First-principles data

r2SCAN+U gives CoKLiO3 in Cmcm, orthorhombic a magnetic moment per formula unit of 0.00 μB. PBE predicts that huebnerite MnO4W (remark: other calculations of this phase find no net moment) has a magnetic moment per formula unit of 5.00 μB. r2SCAN-L gives covellite CuS a magnetic moment per formula unit of 0.00 μB. r2SCAN predicts that CrSe2Ti in P-31m, trigonal (remark: doubtful: it relaxed to a cell whose proportions differ from the given one's by over 8%; another spin order may be lower) has a magnetic moment per formula unit of 5.67 μB.